Simulation summary

Task: estimate the r²SCAN result for cubic HfO2 [Fm-3m].
Answer: total magnetic moment 0.00 μB per formula unit

Task: estimate the r²SCAN result for CuGdIr [Pnma] (remark: the magnetic order is undecided).
Answer: net magnetisation per formula unit 7.10 μB

Task: estimate the r2SCAN+rVV10 result for AsGaGeLaO2YZn [R3m].
Answer: net moment per formula unit 0.00 μB

Q: What does HSE06 give for LiSi2N3 [Cmc21]?
A: The total spin moment per formula unit is 0.00 μB.

Q: What does r2SCAN+rVV10 give for NaBiNi2O6 [P312]?
A: The net magnetic moment is 0.00 μB/formula unit.

Task: estimate the PBEsol result for FeNbO3 [R-3] (remark: another spin order may be lower).
Answer: magnetic moment per formula unit 3.03 μB

Q: What does r²SCAN give for Hf2InMo [P4/mmm]?
A: The total magnetic moment is 0.00 μB/formula unit.

Task: estimate the r²SCAN result for rock-salt PuSb (remark: other calculations of this phase find no net moment).
Answer: magnetic moment per formula unit 5.01 μB